Formula	Symmetry	Theory	Result
MgPt2Ga	P4/mmm	OFR2	unit cell volume (4 atoms) 58.90 Å³
AgSbYb	F4̄3m	HSE06	unit cell volume 318.9 Å³; number of formula units Z 4; volume per atom 26.58 Å³
Sb3GaSeS3Te2	Cm	vdW-DF-C09	unit cell volume (20 atoms) 514.3 Å³
1T-VSe2	P-3m1	r²SCAN+rVV10	unit cell volume (3 atoms) 61.59 Å³; volume per atom 20.53 Å³
BrEu₂F₂I	P4mm	BEEF-vdW	unit cell volume 162.6 Å³; number of formula units Z 1; volume per atom 27.10 Å³
AlIn3As4	P-43m	PET-OMAD-S (machine-learned potential)	unit cell volume (8 atoms) 214.4 Å³; volume per atom 26.80 Å³
Nb₂S₁₁Tl₄	P1̄	LAK	unit cell volume (34 atoms) 962.2 Å³
CoCuGe₂Ni	Pmma	r2SCAN	unit cell volume 127.2 Å³; number of formula units Z 2